First-principles data

formula; space group; theory; free-carrier plasma frequency [eV]; rms Fermi velocity ⟨v_F²⟩^(1/2) [×10⁵ m/s]; resistivity–mean free path product (ρλ) [×10⁻¹⁶ Ω m²]; smallest intraband plasma frequency [eV]; largest principal value of ω_p [eV]; ρλ product along the best axis [×10⁻¹⁶ Ω m²]
Mn2CoInN; #123; r2SCAN; 2.02; 2.68; 34.2; 1.95; 2.06; 33.3
Hf2TaB6; P6/mmm; r2SCAN; 7.09; 10.1; 10.1; 6.97; 7.14; 10.1
HfZrCuIn; P4mm; r2SCAN; 3.55; 3.84; 16.8; 3.32; 3.65; 14.3
MoNi2Pt2; C2/m; r2SCAN; 3.75; 3.05; 12.0; 3.13; 4.14; 9.96
CaRu2GeP; #107; r2SCAN; 3.94; 4.41; 15.1; 3.75; 4.29; 12.1
Rh2AuSi; P4/mmm; r2SCAN; 5.55; 5.75; 10.2; 4.27; 6.09; 8.47
Sc2Mn3RhSi4; P-4m2; r2SCAN; 2.51; 3.26; 28.0; 2.50; 2.52; 26.7
La2YRu; #63; r2SCAN; 2.83; 3.65; 23.8; 1.88; 3.62; 15.5
CaNi5Sn3; Cmcm; r2SCAN; 3.06; 3.31; 18.6; 2.42; 3.71; 13.5
Ti4Ir2Pt3; #12; r2SCAN; 2.90; 2.86; 19.0; 2.51; 3.26; 15.7
Zr4GeTe5; C2/m; r²SCAN+rVV10; 2.72; 4.43; 31.4; 1.51; 3.31; 23.2
NiRu3As8; #10; r2SCAN; 2.41; 3.09; 31.6; 1.60; 3.22; 21.9
URh2Ge2; #139; r2SCAN; 2.82; 2.70; 18.8; 2.61; 3.18; 16.5
K3FeTe2O9; #164; r²SCAN+U; 0.64; 2.48; 446; 0.61; 0.66; 437
Mg2Rh; #189; r2SCAN; 5.42; 7.73; 13.7; 4.43; 5.85; 12.4
Y3WC3; #63; r2SCAN; 2.14; 3.12; 36.0; 1.25; 3.16; 18.2
GdLuHg2; P4/mmm; r2SCAN; 3.79; 4.18; 16.5; 2.42; 4.32; 13.0
Ba3Zn10In; #71; r2SCAN; 3.42; 5.07; 23.3; 2.90; 3.76; 19.4
UBC (uranium boron carbide); #63; r2SCAN; 1.87; 1.45; 22.2; 1.56; 2.03; 19.8
CaMg2Rh2; P4/mbm; r2SCAN; 4.24; 6.36; 18.2; 3.63; 5.24; 12.9
K2AcRhO5; #71; r2SCAN; 1.51; 3.15; 69.9; 0.09; 2.60; 23.6
Ni6BAs2; P-62m; r2SCAN; 3.67; 4.71; 18.2; 2.89; 4.00; 15.0
HfAgZn11; #12; r2SCAN; 5.19; 8.61; 16.8; 4.40; 6.24; 11.7
CaYAg2Ga4; Amm2; r2SCAN; 3.63; 6.11; 24.6; 3.13; 3.92; 20.9